Computed values

## copper germanium telluride (010)/YGe(010)
r2SCAN+rVV10 results
ideal work of separation: 1.28 J m-2
shortest interatomic distance across the interface: 2.30 Å
work function of Cu2GeTe3 minus that of YGe: 2.01 eV

## TlSe-type InGaTe2 (space group No. 140)
r2SCAN+rVV10 results
resistivity × MFP, worst axis: 972 ×10⁻¹⁶ Ω m²

## ZnPbSn2P3Sb (space group P1)
PET-OMAD-S (machine-learned potential) results
lowest ω_opt(Γ) (< 0 if imaginary): 47.50 1/cm

## In1 Sb1 Se4 (space group No. 10)
r2SCAN+SOC results
remark: The undoped crystal's own electrons and holes change the coefficient by 10 μV/K or more up to 10²⁰ per cm³ at 300 K, up to 10²¹ at 600 K and up to 10²¹ at 900 K, and the second set's often at heavier doping and lower temperature too. Those values, of which some even have their sign reversed, hang on the overlap, and on giving electrons and holes the same relaxation time. r2SCAN can close a real gap. HSE06 gives these bands a gap of 0.11 eV
undoped Seebeck coefficient at 300 K in the density-of-states scattering model: -39 uV/K
undoped Seebeck coefficient at 600 K in the density-of-states scattering model: -77 uV/K
undoped Seebeck coefficient at 900 K in the density-of-states scattering model: -76 uV/K

## Sr2Ni5Cu12 intermetallic (space group No. 166)
r²SCAN results
μ_0M_s: 0.046 T
electron spin polarisation at ε_F: -9 %

## Co1 Dy2 O14 S2 Te2 (space group No. 2)
r2SCAN+U results
frequency of the highest phonon mode: 1222 1/cm
highest Γ-point LO phonon wavenumber: 1221 1/cm
phonon band center: 425 1/cm
Debye temp. (from avg. phonon frequency): 816 K
largest gap in the phonon spectrum: 208 1/cm
E_ZPE: 79.1 meV/atom

## α-polonium
PET-MAD-S 1.6 (machine-learned potential) results
single-crystal elastic constant C11: 86.17 GPa
single-crystal elastic constant C12: 24.27 GPa
single-crystal elastic constant C44: -0.74 GPa

## potassium tantalum sulfide (KTaS5) (space group No. 14), substitutional nitrogen impurity at the sulfur site (N_S), Wyckoff 4e, x = 0.11, y = 0.73, z = 0.74
HSE06 results
(+1/0) defect level above the top of the valence band: 0.56 eV
(+1/0) defect level below the bottom of the conduction band: 1.86 eV
(0/-1) defect level above the top of the valence band: 0.96 eV
(0/-1) defect level below the bottom of the conduction band: 1.47 eV

## tin monosulfide (100)/silicon(110), lattice match 3
r2SCAN+rVV10 results
ideal work of separation: 1.02 J m-2
shortest interatomic distance across the interface: 2.17 Å
interfacial dipole energy: -0.914 eV

## thallium copper selenide (TlCu3Se2) (space group No. 12), p-type carriers
HSE06+SOC results
maximum power factor per unit relaxation time (PF/τ) at 300 K: 11 ×10¹⁰ W/(m K² s)
maximum power factor per unit relaxation time (PF/τ) at 600 K: 22 ×10¹⁰ W/(m K² s)
maximum power factor per unit relaxation time (PF/τ) at 900 K: 33 ×10¹⁰ W/(m K² s)

## Br2 H2 O1 S1 Zr2 (space group No. 6), [100], [010] shear strain component = +2.4%
MACE-MPA-0+D3(BJ) (machine-learned potential) results
strain energy per atom: 1.990 meV/atom
τ_shear: 1.568 GPa

## Na3VO4 (trisodium orthovanadate) (space group No. 121)
r2SCAN+U results
calculated electronic band gap: 4.35 eV

## hafnium oxide (100) (polar orthorhombic hafnia structure)–lead(001) interface
r2SCAN+rVV10 results
metal–substrate distance: 2.84 Å

## TmNiSn intermetallic (space group No. 62)
r²SCAN results
elastic tensor component C11: 166 GPa
elastic tensor component C12: 48.3 GPa
elastic tensor component C13: 65.1 GPa
elastic tensor component C22: 164 GPa
elastic tensor component C23: 108 GPa
elastic tensor component C33: 166 GPa

## Al1 Ga2 Ge2 Rh1 Sc3 (space group No. 38)
r²SCAN results
G-modulus: 75.8 GPa
elastic modulus (E): 186 GPa
Poisson's ratio ν: 0.22
mass per unit volume: 5.88 g/cm^3
modulus of hydrostatic compression: 112 GPa
universal anisotropy: 0.17

## V6Mo5Ir intermetallic (space group No. 71)
r²SCAN results
real part ε_1 of the complex permittivity for 633 nm light: -2.7
ε_2 at 633 nm: 31

## Ga2 O5 Si1 (space group No. 36)
r²SCAN results
mass per unit volume: 3.81 g/cm^3
ΔE vs. competing phases: 95 meV/atom
E_coh: 5.41 eV atom⁻¹

## C16H30NiO6 (space group No. 2)
r2SCAN+rVV10 shifted to the HSE06 gap results
direct absorption onset at α = 1 μm⁻¹: 4.06 eV
calculated energy difference ΔE (absorption onset minus band gap): 0.10 eV
direct absorption onset at α = 10 μm⁻¹: 4.57 eV
direct contribution to the absorption coefficient at 589 nm: 0.00 per μm
theoretical maximum power conversion efficiency of a 0.5 μm thick solar cell from direct absorption: 0.0 %

## Li2GaBS4 (space group I-4)
DD-RSH-CAM results
calculated minimum direct band gap: 4.688 eV

## paraelectric antimony sulphoiodide
r2SCAN+rVV10 shifted to the HSE06 gap results
refractive index n_a at 589 nm: 3.06
refractive index at 589 nm for light polarized along b: 4.04
refractive index along the c axis at 589 nm: 3.71
measured: SbSI (phase not stated): refractive index 3.2 (single crystal, middle principal value, typical value), refractive index 3.8 (greatest principal value)

## scandium indium sulfide (Sc2InS) (space group No. 160)
MACE-MPA-0 (machine-learned potential) results
formation energy: -1.14 eV atom⁻¹

## indium aluminum nitride (InAl2N3) (space group No. 36)
Meep, on r2SCAN with the gap of HSE06 results
extinction ratio of the wire grid at 193 nm: 25.6 dB
wire-grid transmittance T at λ = 193 nm: 25 %

## TiTa3Ru4 intermetallic (space group No. 47)
r²SCAN results
real part ε_1 of the complex permittivity for 633 nm light: 13
ε_2 at 633 nm: 18

## rubidium copper vanadium sulfide (Rb2CuVS4) (space group No. 70), electrons in the conduction band
r2SCAN+SOC results
remark: The undoped crystal's own electrons and holes change the coefficient by 10 μV/K or more up to 10¹⁸ per cm³ at 900 K, and the second set's often at heavier doping and lower temperature too. Those values hang on the gap, and on giving electrons and holes the same relaxation time. r2SCAN usually makes a gap too narrow
Seebeck coefficient α for a doping density of 1e+18/cm³ at 300 K: -687 uV/K
Seebeck coefficient α for a doping density of 1e+19/cm³ at 300 K: -489 uV/K
Seebeck coefficient α for a doping density of 1e+20/cm³ at 300 K: -292 uV/K
Seebeck coefficient α for a doping density of 1e+21/cm³ at 300 K: -106 uV/K